Computed values

Q: What does r²SCAN give for Pd5In2Ge [Pbam]?
A: The average Bader charge of Pd is -0.39 e, the average Bader charge of In is 0.75 e and the average Bader charge of Ge is 0.43 e.

Q: What does r²SCAN give for Nb7Ga3 [C2/m]?
A: The average Bader charge of Nb is 0.39 e and the average Bader charge of Ga is -0.91 e.

Q: What does r²SCAN give for ZrRh5Al4 [P4/mmm]?
A: The average Bader charge of Zr is 1.49 e, the average Bader charge of Rh is -1.95 e and the average Bader charge of Al is 2.06 e.

Task: estimate the r²SCAN result for Mn2Pd8Al [C2/m].
Answer: average Bader charge of Mn 0.90 e, average Bader charge of Pd -0.44 e and average Bader charge of Al 1.75 e

Q: What does r²SCAN+rVV10 give for AgTa2Se2S4 [C2/m]?
A: The average Bader charge of Ag is 0.39 e, the average Bader charge of Ta is 2.02 e, the average Bader charge of Se is -0.58 e and the average Bader charge of S is -0.82 e.

Task: estimate the r²SCAN result for GeV2S4 [C2/m].
Answer: average Bader charge of Ge 0.99 e, average Bader charge of V 1.48 e and average Bader charge of S -0.99 e

Q: What does r²SCAN give for Ca2AgGeSi2 [Fmmm]?
A: The average Bader charge of Ca is 1.42 e, the average Bader charge of Ag is -0.75 e, the average Bader charge of Ge is -1.00 e and the average Bader charge of Si is -0.54 e.

Task: estimate the r²SCAN+rVV10 result for CuC6H8O4·2H2O [P-1].
Answer: average Bader charge of Cu 1.26 e, average Bader charge of H 0.24 e, average Bader charge of C 0.57 e and average Bader charge of O -1.25 e

Task: estimate the r²SCAN+rVV10 result for CsCeSnS4 [P21/m].
Answer: average Bader charge of Cs 0.84 e, average Bader charge of Ce 1.92 e, average Bader charge of Sn 1.53 e and average Bader charge of S -1.07 e

Task: estimate the r²SCAN result for BaPd2SnAs [I4/mmm].
Answer: average Bader charge of Ba 1.30 e, average Bader charge of Pd -0.53 e, average Bader charge of Sn 0.23 e and average Bader charge of As -0.47 e

Task: estimate the r²SCAN result for Cu2NiSiS4 [Fmm2].
Answer: average Bader charge of Cu 0.56 e, average Bader charge of Ni 0.78 e, average Bader charge of Si 2.61 e and average Bader charge of S -1.13 e

Q: What does r²SCAN give for Nb5Mo4Ni [P4/mmm]?
A: The average Bader charge of Nb is 0.65 e, the average Bader charge of Mo is -0.58 e and the average Bader charge of Ni is -0.94 e.

Task: estimate the r²SCAN result for Ag3GaAl2 [P21/m].
Answer: average Bader charge of Ag -0.50 e, average Bader charge of Ga -0.04 e and average Bader charge of Al 0.77 e

Task: estimate the r²SCAN result for Nb4FeSi3 [I4/mcm].
Answer: average Bader charge of Nb 0.81 e, average Bader charge of Fe 0.09 e and average Bader charge of Si -1.11 e

Task: estimate the r²SCAN result for Y3Ga3Al [C2/m].
Answer: average Bader charge of Y 1.52 e, average Bader charge of Ga -1.68 e and average Bader charge of Al 0.48 e

Q: What does r²SCAN give for Pd14AuGe [Amm2]?
A: The average Bader charge of Pd is -0.02 e, the average Bader charge of Au is -0.21 e and the average Bader charge of Ge is 0.54 e.